DFT results

According to PET-OMat-S (machine-learned potential), Ni3 Ru1 Si8 [Pm-3m, cubic] has a unit cell volume (Z = 1) of 165.1 Å³.

At the MACE-MPA-0+D3(BJ) (machine-learned potential) level, Li3 Nb1 S2 Se2 [Cc, monoclinic] shows a unit cell volume of 876.9 Å³ and a number of atoms in the cell of 32.

According to r2SCAN+U, Ba2 O9 V3 [Cc, monoclinic] has a unit cell volume (Z = 4) of 804.7 Å³.

According to HSE06, CaLuCuSe3 [Cmcm] has a unit cell volume of 547.2 Å³ and a number of formula units Z of 4.